Calculated properties

Na₃Bi₂UTe₆ (space group C2/m) by r2SCAN+rVV10 shifted to the HSE06 gap → refractive index at long wavelengths 3.04, electronic permittivity 9.25, refractive index at 589 nm 3.36, birefringence at long wavelengths 0.295, birefringence at 589 nm 0.352, onset of direct absorption at 1 per μm 1.74 eV
NiTcO₅ (space group C2/c) by r2SCAN+U shifted to the HSE06 gap → refractive index at long wavelengths 2.07, electronic permittivity 4.27, refractive index at 589 nm 2.18, birefringence at long wavelengths 0.073, birefringence at 589 nm 0.094, onset of direct absorption at 1 per μm 2.87 eV
C₁₂H₁₂F₃NO₃S (space group P1) by r2SCAN+rVV10 shifted to the HSE06 gap → refractive index at long wavelengths 1.68, electronic permittivity 2.83, refractive index at 589 nm 1.71, birefringence at long wavelengths 0.177, birefringence at 589 nm 0.195, Abbe number 31
CsTbCdCl₆ (space group P312) by r2SCAN+rVV10 shifted to the HSE06 gap → refractive index at long wavelengths 1.65, electronic permittivity 2.73, refractive index at 589 nm 1.68, birefringence at long wavelengths 0.007, birefringence at 589 nm 0.008, Abbe number 40
Ba₃ThZr₂O₉ (space group P3̄m1) by r2SCAN shifted to the HSE06 gap → refractive index at long wavelengths 2.00, electronic permittivity 3.99, refractive index at 589 nm 2.04, birefringence at long wavelengths 0.003, birefringence at 589 nm 0.003, Abbe number 38
WMoS₄ (space group Amm2) by r2SCAN+rVV10 shifted to the HSE06 gap → refractive index at long wavelengths 3.34, electronic permittivity 11.2, refractive index at 589 nm 4.05, birefringence at long wavelengths 0.765, birefringence at 589 nm 1.507, onset of direct absorption at 1 per μm 2.15 eV
NaLiPbSe₂ (space group C2/m) by r2SCAN+rVV10 shifted to the HSE06 gap → refractive index at long wavelengths 2.58, electronic permittivity 6.64, refractive index at 589 nm 2.90, birefringence at long wavelengths 0.161, birefringence at 589 nm 0.248, onset of direct absorption at 1 per μm 2.32 eV
Ca2Ga2O5 (space group Ima2) by r2SCAN shifted to the HSE06 gap → refractive index at long wavelengths 1.84, electronic permittivity 3.40, refractive index at 589 nm 1.87, birefringence at long wavelengths 0.026, birefringence at 589 nm 0.028, Abbe number 42
Fr₃LuF₆ (space group I4/m) by r2SCAN shifted to the HSE06 gap+SOC → refractive index at long wavelengths 1.52, electronic permittivity 2.30, refractive index at 589 nm 1.53, birefringence at long wavelengths 0.001, birefringence at 589 nm 0.001, Abbe number 86
BaSnTe₃ (space group C2/m) by r2SCAN+rVV10 shifted to the HSE06 gap → refractive index at long wavelengths 3.06, electronic permittivity 9.38, refractive index at 589 nm 3.21, birefringence at long wavelengths 0.538, birefringence at 589 nm 0.248, onset of direct absorption at 1 per μm 1.33 eV
C5H6ClN3 (space group P21/c) by r2SCAN+rVV10 shifted to the HSE06 gap → refractive index at long wavelengths 1.84, electronic permittivity 3.37, refractive index at 589 nm 1.89, birefringence at long wavelengths 0.344, birefringence at 589 nm 0.393, Abbe number 20
Nb₂O₂F₃ (space group C2/c) by r2SCAN shifted to the HSE06 gap → refractive index at long wavelengths 2.56, electronic permittivity 6.54, refractive index at 589 nm 2.45, birefringence at long wavelengths 0.442, birefringence at 589 nm 1.652, onset of direct absorption at 1 per μm 1.42 eV
Y₄N₂Te₂S (space group C2/m) by r2SCAN shifted to the HSE06 gap → refractive index at long wavelengths 2.61, electronic permittivity 6.83, refractive index at 589 nm 2.91, birefringence at long wavelengths 0.133, birefringence at 589 nm 0.287, onset of direct absorption at 1 per μm 1.80 eV
La₂O₃ (space group R3̄c) by r2SCAN shifted to the HSE06 gap → refractive index at long wavelengths 1.99, electronic permittivity 3.95, refractive index at 589 nm 2.03, birefringence at long wavelengths 0.027, birefringence at 589 nm 0.027, Abbe number 36; vs lab value: La2O3 (P-3m1): electronic permittivity 4 (refractive index squared); La2O3 (phase not stated): refractive index 1.88 (at 525 nm, approximate, for 500-550 nm)
Ba₄La₃F₁₇ (space group P1) by r2SCAN shifted to the HSE06 gap → refractive index at long wavelengths 1.56, electronic permittivity 2.42, refractive index at 589 nm 1.56, birefringence at long wavelengths 0.001, birefringence at 589 nm 0.001, Abbe number 93
C3H9ClN4O7 (space group P-1) by r2SCAN+rVV10 shifted to the HSE06 gap → refractive index at long wavelengths 1.68, electronic permittivity 2.83, refractive index at 589 nm 1.71, birefringence at long wavelengths 0.031, birefringence at 589 nm 0.033, Abbe number 30
K₂TiSb₂Se₆ (space group C2/m) by r2SCAN+rVV10 shifted to the HSE06 gap → refractive index at long wavelengths 3.71, electronic permittivity 13.8, refractive index at 589 nm 1.96, birefringence at long wavelengths 1.557, birefringence at 589 nm 1.319, onset of direct absorption at 1 per μm 1.04 eV
KLaSiTe₄ (space group P2₁) by r2SCAN+rVV10 shifted to the HSE06 gap → refractive index at long wavelengths 2.62, electronic permittivity 6.86, refractive index at 589 nm 3.00, birefringence at long wavelengths 0.152, birefringence at 589 nm 0.342, onset of direct absorption at 1 per μm 2.16 eV
LiAg₅Br₆ (space group P3m1) by r2SCAN+rVV10 shifted to the HSE06 gap → refractive index at long wavelengths 1.99, electronic permittivity 3.96, refractive index at 589 nm 2.08, birefringence at long wavelengths 0.049, birefringence at 589 nm 0.063, onset of direct absorption at 1 per μm 2.74 eV
BaCaPtO3 (space group C2/m) by r2SCAN shifted to the HSE06 gap → refractive index at long wavelengths 2.30, electronic permittivity 5.31, refractive index at 589 nm 2.46, birefringence at long wavelengths 0.174, birefringence at 589 nm 0.232, onset of direct absorption at 1 per μm 2.78 eV
CaTa2O6 (space group P-31m) by r2SCAN shifted to the HSE06 gap → refractive index at long wavelengths 1.98, electronic permittivity 3.91, refractive index at 589 nm 2.02, birefringence at long wavelengths 0.135, birefringence at 589 nm 0.146, Abbe number 37
AuInS₂ (space group Ibam) by r2SCAN+rVV10 shifted to the HSE06 gap → refractive index at long wavelengths 2.55, electronic permittivity 6.52, refractive index at 589 nm 2.73, birefringence at long wavelengths 0.183, birefringence at 589 nm 0.206, onset of direct absorption at 1 per μm 2.88 eV
LaHo₃S₆ (space group P2₁/m) by r2SCAN shifted to the HSE06 gap → refractive index at long wavelengths 2.49, electronic permittivity 6.18, refractive index at 589 nm 2.65, birefringence at long wavelengths 0.023, birefringence at 589 nm 0.028, onset of direct absorption at 1 per μm 2.57 eV
Cs₆CdCl₈ (space group Fm3̄m) by r2SCAN+rVV10 shifted to the HSE06 gap → refractive index at long wavelengths 1.57, electronic permittivity 2.47, refractive index at 589 nm 1.59, Abbe number 44, onset of direct absorption at 1 per μm 5.39 eV, calculated onset above band gap 0.18 eV